{"formula": "Be2 Ge1 O4", "sg": "R-3", "case": "temperature: 300, mass of: Be, mass: 24.3", "xc": "Boltzmann equation in PET-MAD, on a structure that the potential relaxed and DFT didn't, with Be's mass set to 24.3", "MLIP-BTE ⟨κl⟩ at 300 K with one element assigned a different mass [W m-1 K-1]": 27.39, "maximum directional κ_lat at T = 300 K from the phonon BTE with an ML potential and an artificial mass for one element [W m-1 K-1]": 35.35, "lowest directional κL at 300 K from the phonon Boltzmann transport equation using a machine-learning interatomic potential, with one element's mass modified [W m-1 K-1]": 23.41, "ratio of κph along the most conductive direction to that along the least conductive at 300 K with one element assigned a different mass (Boltzmann transport, ML force field)": 1.51, "MLIP-BTE mean phonon thermal conductivity κph at 300 K with no isotopic disorder and the atomic mass of one element replaced [W m-1 K-1]": 28.13, "mean relative phonon linewidth at 300 K (BTE, machine-learning potential, one element's mass changed) [%]": 0.55}